Compound; Space group; Method; Result
In2PAs; P3m1; PET-OMat-S+D3(BJ) (machine-learned potential); "volume of the conventional unit cell 324.6 Å³; number of formula units Z 3"
InLuSe2; R3m, #160; r2SCAN meta-GGA; "unit cell volume (hexagonal axes) 331.1 Å³; number of atoms in the cell 12; volume per atom 27.59 Å³"
InScFr2F6; Fm-3m, #225; r2SCAN meta-GGA; "unit cell volume 829.6 Å³; number of formula units Z 4"
Pd2InTe; P-6m2; r2SCAN meta-GGA; "cell volume V 82.76 Å³; number of atoms in the cell 4; volume per atom 20.69 Å³"
RhCaSi5; P4/mmm, #123; SevenNet-l3i5 (machine-learned potential); "conventional cell volume 118.6 Å³; number of atoms in the cell 7; volume per atom 16.95 Å³"
Zr3Al2; P42/mnm; r2SCAN meta-GGA; "cell volume (Z = 4) 409.4 Å³; volume per atom 20.47 Å³"
InAl3Fe6Si6; P1, #1; r2SCAN meta-GGA; conventional cell volume (16 atoms) 198.0 Å³
Ti2VC3; P-3m1; r2SCAN meta-GGA; "unit cell volume 58.09 Å³; number of formula units Z 1"
ZnCdMg2Te4; Cm, #8; DFT (PBEsol); "volume of the unit cell 514.5 Å³; number of formula units Z 2; volume per atom 32.16 Å³"
Fe2Pb2OS2F2; I4/mmm, #139; HSE06 hybrid DFT; "unit cell volume 302.1 Å³; number of atoms in the cell 18"
TiTa2CN2; Ama2, #40; SevenNet-l3i5 (machine-learned potential); "conventional cell volume 273.2 Å³; number of formula units Z 4"
ScKTe2; P-3m1, #164; PET-OMAD-S (machine-learned potential); unit cell volume (4 atoms) 126.1 Å³